Simulation summary

[GW (G0W0 from HSE06)] GaBN2 (P-6m2): calculated band gap = 3.0 eV
[DFT (r2SCAN)] Mn₃Al₅(114) (I4/mmm), outermost layer Mn₃Al₅, subsurface Mn₃Al₅: perpendicular relaxation of the outermost aluminum atoms away from the slab's central plane = 0.12 Å
[DFT (r2SCAN)] Ba₃ScIn₄ (P4/mmm): plasma frequency ωp = 3.62 eV, √⟨v_F²⟩ = 5.06 ×10⁵ m/s, ρ0λ product = 21.5 ×10⁻¹⁶ Ω m², ωp,min = 2.49 eV, maximum Drude plasma frequency = 4.07 eV, resistivity scaling figure of merit ρλ for the best axis = 16.9 ×10⁻¹⁶ Ω m²
[r2SCAN+rVV10] C20H20N6O8Zn (P-1): C45 = -1.2 GPa, C46 = -0.8 GPa, C56 = -5.6 GPa
[DFT (r2SCAN)] ordered Mg₀.₈Cd₀.₂Se (P3m1): Kurtz–Perry effective second-harmonic generation coefficient dKP = 3.29 pm/V, largest second-harmonic generation d coefficient for all-parallel polarisations = 4.61 pm/V, Miller δ = 0.071 pm/V
[DFT (r2SCAN)] lithium gallosilicate bromide sodalite (Li₄Ga₃Si₃O₁₂Br), at T = 300 K: wavenumber below which modes carry 50% of the heat in a polycrystal with 100 nm grains = 60 1/cm, wavenumber below which modes carry 90% of the heat in a polycrystal with 100 nm grains = 132 1/cm
[rev-vdW-DF2] BiSe₂ (P3̄m1): formation energy = -0.2 eV atom⁻¹
[hybrid DFT (HSE06)] Zr₀.₆₃₃Ti₀.₃₆₇S₃ (P2₁/m), chemically disordered alloy: calculated energy gap including spin-orbit interaction = 1.63 eV, calculated direct gap Eg^dir = 1.66 eV, calculated band gap bowing parameter = 0.18 eV